Calculated properties

When orthorhombic La3Co2Ge7 [Cmmm, no. 65] is calculated with r2SCAN, the logarithmic volume derivative of the magnetic moment is 6.83 and the K is 89.9 GPa. When monoclinic Mg2FeSbO6 [P2_1/m, no. 11] is calculated with r²SCAN+U, the conduction-band effective mass is 41.00 m_0.